Computed values

glassy Al30.8Zr7.7O61.5 was studied in r2SCAN+rVV10 (remark: a learned potential made the glass), where its harmonic specific heat at 100 K equals 0.199 J/g·K, its harmonic specific heat at 150 K equals 0.347 J/g·K, its harmonic specific heat at 200 K equals 0.476 J/g·K, its harmonic specific heat at 250 K equals 0.581 J/g·K, its harmonic specific heat at 300 K equals 0.662 J/g·K and its harmonic specific heat at 400 K equals 0.772 J/g·K.

Within r2SCAN+rVV10, glassy AsSeS (atomic ratio As:Se:S = 39:21:40) (remark: a learned potential made the glass) is found to have a harmonic specific heat at 100 K of 0.257 J/g·K, a harmonic specific heat at 150 K of 0.322 J/g·K, a harmonic specific heat at 200 K of 0.358 J/g·K, a harmonic specific heat at 250 K of 0.379 J/g·K, a harmonic specific heat at 300 K of 0.391 J/g·K and a harmonic specific heat at 400 K of 0.405 J/g·K.